Calculated properties

PET-OMat-S (machine-learned potential) predicts that CdHg3Te4 (I-42m, no. 121) (+4.5% shear strain between [001] and [110]) has a strain energy E_s of 4.810 meV/atom and a shear component of the stress tensor of 0.919 GPa. DFT-r2SCAN gives Au7Zn2Ga2 (C2/m) a Ga–Ga nearest-neighbor distance of 2.46 Å, a first-neighbor distance r(Au–Ga) of 2.56 Å and a first-neighbor distance r(Au–Zn) of 2.62 Å. DFT-r2SCAN predicts that YInGe (Cmcm, no. 63) has a ρλ figure of merit along the worst transport axis of 30.4 ×10⁻¹⁶ Ω m². DFT-r2SCAN predicts that Ba3In9Bi2 (Immm, no. 71) has a reflectivity at 450 nm of 59 %, a reflectivity at 550 nm of 59 %, a reflectivity at 633 nm of 61 % and a reflectivity at 650 nm of 61 %.